{"compound": "SrNiO2", "space_group": "Cmcm, #63", "method": "r²SCAN", "total magnetic moment [μB per formula unit]": 0.00}
{"compound": "La5W2O12", "space_group": "C2/m", "method": "r²SCAN+U", "magnetic moment per formula unit [μB]": 1.00}
{"compound": "Ca2Co3NiB4", "space_group": "C222", "method": "r²SCAN", "net magnetic moment [μB per formula unit]": 0.00}
{"compound": "Y2Ti3MnAl4C2", "space_group": "Fmmm", "method": "vdW-DF-cx", "remark": "not the ground state", "net moment per formula unit [μB]": 1.98}
{"compound": "HfTe4", "space_group": "P4/mcc, #124", "method": "optB86b-vdW", "net magnetic moment [μB per formula unit]": 0.00}
{"compound": "MnFe5Cd4", "space_group": "P4/mmm, #123", "method": "HSE12", "remark": "another spin order may be lower", "magnetic moment [μB per formula unit]": 18.99}
{"compound": "Mg2Mn3O8", "space_group": "C2/m, #12", "method": "r²SCAN", "magnetic moment per formula unit [μB]": 0.00}
{"compound": "C40 niobium disilicide", "method": "vdW-DF3-opt2", "magnetic moment [μB/formula unit]": 0.00}
{"compound": "FePtAuCu", "space_group": "I-4m2, #119", "method": "PBEsol", "remark": "another spin order may be lower", "total magnetic moment [μB/formula unit]": 3.54}
{"compound": "Ba2Mg4BiSb3", "space_group": "P-3m1, #164", "method": "r²SCAN", "total magnetic moment [μB per formula unit]": 0.00}
{"compound": "Heusler TmAu2In", "method": "r²SCAN", "remark": "4f moments left out", "magnetic moment [μB/formula unit]": 0.00}
{"compound": "PtHf12Sn3O32", "space_group": "C2, #5", "method": "r²SCAN", "magnetic moment [μB/formula unit]": 0.00}
{"compound": "Ga4GeSb2Se", "space_group": "I-42m, #121", "method": "r²SCAN", "net magnetic moment [μB/formula unit]": 0.00}
{"compound": "Cu2CdCl4", "space_group": "I-42m, #121", "method": "HSE06", "magnetic moment per formula unit [μB]": 0.00}
{"compound": "K3Mn5Al2TiO16", "space_group": "P-1, #2", "method": "r²SCAN+rVV10", "remark": "the magnetic order is undecided", "net magnetisation per formula unit [μ_B]": 8.00}
{"compound": "Sb3Te", "space_group": "Cmcm, #63", "method": "r²SCAN+rVV10", "total magnetic moment [μB per formula unit]": 0.00}
{"compound": "Na2BiCu4O8", "space_group": "I4/mmm, #139", "method": "r²SCAN", "remark": "the magnetic order is undecided", "total spin moment [μB per formula unit]": 1.00}
{"compound": "AgMnF4", "space_group": "P-1", "method": "r²SCAN+U+rVV10", "remark": "the magnetic order is undecided", "total magnetic moment per formula unit [μB]": 4.00}
{"compound": "CoIr2In3", "space_group": "P-3m1, #164", "method": "HSEsol", "remark": "another spin order may be lower", "magnetic moment per formula unit [μB]": 1.60}
{"compound": "schafarzikite-type NiSb2O4", "method": "r²SCAN+U", "total magnetic moment [μB per formula unit]": 0.00}
{"compound": "Ta6VCr2Co3", "space_group": "Immm", "method": "r²SCAN+rVV10", "remark": "doubtful; another spin order may be lower", "magnetic moment [μB per formula unit]": 2.38}
{"compound": "HfNbV2O8", "space_group": "P2", "method": "HSE03", "remark": "another spin order may be lower", "total magnetic moment [μB/formula unit]": 3.0}
{"compound": "NaCl-type plutonium antimonide", "method": "HSE06", "remark": "other calculations of this phase find no net moment", "total spin moment [μB/formula unit]": 5.07}
{"compound": "CsFeF6", "space_group": "R-3m, #166", "method": "r²SCAN+SOC", "remark": "another spin order may be lower", "total magnetic moment [μB per formula unit]": 3.00}